Simulation summary

Ga2Rh4O9 in P-3c1, temperature: 300 by r²SCAN => c-axis κ_lat at room temperature from first-principles Boltzmann transport (r²SCAN) 21.96 W m-1 K-1